First-principles data

At the HSE06+D3 level, AgZn2AlS4 (Pmn21, orthorhombic) shows a cell volume (Z = 2) of 318.4 Å³.